Calculated properties

| Formula | Space group | Theory | Remark | Result |
|---|---|---|---|---|
| Co5NiTe12 | C2/m | r2SCAN+rVV10 | - | principal EFG component Vzz at the Ni site 1.39 ×10²¹ V/m²; EFG asymmetry parameter η at the Ni site 0.05; absolute value of eQV_zz/h at the nickel nucleus 5.43 MHz; highest Ni NQR frequency 2.72 MHz |
| C2NTe3Y6 | C2/m | DFT (r2SCAN) | - | R(450 nm) 26 %; R(550 nm) 35 %; R(633 nm) 35 %; R(650 nm) 35 % |
| PSc3Te2 | C2/m | DFT (r2SCAN) | - | CIELAB lightness L* 61; redness (a*) 3; CIELAB yellow-blue coordinate b* -1; C* value in CIELAB color space 3 |
| Cl4HfI2In2 | C2/m | r2SCAN+rVV10 | - | principal EFG component Vzz at the In site 2.57 ×10²¹ V/m²; EFG asymmetry parameter η at the In site 0.84; absolute value of eQV_zz/h at the indium nucleus 48.0 MHz; highest In NQR frequency 7.52 MHz; principal EFG component Vzz at the Hf site 19.6 ×10²¹ V/m²; EFG asymmetry parameter η at the Hf site 0.03 |
| Fd-3m ZnFe2O4 (100)/R-3 Ba2BiSbO6 (01-12) junction, fit 2 | - | r2SCAN+rVV10 | - | minimum distance across the interface d_min 1.89 Å |
| Y6Zn3Si2Ge | C2/m | hybrid DFT (HSE06) | - | formation enthalpy -0.55 eV per atom |
| Nb7Ni6 | R-3m | DFT (r2SCAN) | - | orbital-resolved DOS at EF for Nb 4d (eV⁻¹ per Nb atom) 0.95; orbital-resolved DOS at EF for Ni 3d (eV⁻¹ per Ni atom) 0.82 |
| C16H13NO3 | P21 | r2SCAN+rVV10 | - | number of 2p electrons per nitrogen atom in filled states 3.7; DOS-weighted average of E − E_VBM over occupied N 2p states -5.52 eV |
| B4BaCo4 | P42/n | DFT (r2SCAN) | metallic, and in good metals electrons carry most of the heat | B/G 1.90; compressional wave velocity 6.64 km/s; shear-wave speed cs 3.69 km/s; vm 4.11 km/s; characteristic Debye temperature Θ 550 K; κ_min 1.6 W/m-K |
| interface between Ir (111) and Mo2N (101) (anti-anatase type) | - | r2SCAN+rVV10 | - | film–substrate separation 1.93 Å |
| FSY | Pnma | DFT (r2SCAN) | without LO-TO splitting | highest Γ-point phonon frequency 466 1/cm |
| Cu3Ga3Ti2 | Pmmm | DFT (r2SCAN) | - | unscreened Drude ħω_p 3.84 eV; minimum principal-axis bare plasma energy ħω_p,min 3.63 eV; lowest plasmon energy 15.77 eV; solar absorptivity of the opaque material 46 %; light transmittance τv of a 10 nm layer 32 %; spectral extent of optical hyperbolicity 0.00 eV |